Simulation summary

When Li2HgS2 [C2/m] is calculated with r2SCAN meta-GGA, the hole mass (along c) is 0.77 m_e, the hole mass (along b) is 1.6 m_e and the hole mass (normal to the bc plane) is 2.2 m_e. We ran r²SCAN+U on FrMgNiF6 (francium magnesium nickel fluoride) [Imma, no. 74] and found that its hole mass (along b) is 7.0 m_e, its hole mass (along c) is 10 m_e and its hole mass (along a) is 24 m_e.